Simulation summary

With AM05, we obtain for SrZn2Cl2F4 [Cm] (remark: doubtful: it includes the strain energy of another functional's geometry) a mixing energy relative to SrZn₂F₆ and SrZn₂Cl₆ in the C2/m structure of 32.59 meV/atom.